First-principles data

Formula & Space group & Theory & Remark & E$_{f}$ [eV atom⁻¹] \\
\hline
hexagonal Nb$_{3}$VN$_{4}$ & No. 187 & GGA-PBE & doubtful: it includes the strain energy of another functional's geometry & -1.27 \\
tetragonal BaMg$_{2}$Sb$_{2}$ & No. 139 & r²SCAN+rVV10 & - & -0.92 \\
cubic Nb$_{2}$ReTc & No. 225 & r2SCAN meta-GGA & - & -0.39 \\
orthorhombic Sr$_{2}$O(CO$_{3}$) & No. 38 & DFT-LDA & - & -2.60 \\
cubic Cu$_{3}$Zn$_{3}$P$_{4}$ & No. 215 & GGA-PBEsol & - & 0.03 \\
KFeCl4 & P21/c & GGA-PBEsol & - & -1.22 \\
tetragonal CsSrBrCl$_{2}$ & No. 123 & PET-MAD-S 1.6 (machine-learned potential) & - & -2.56 \\
KAlTe2 & I4/mcm & r²SCAN+rVV10 & - & -0.95 \\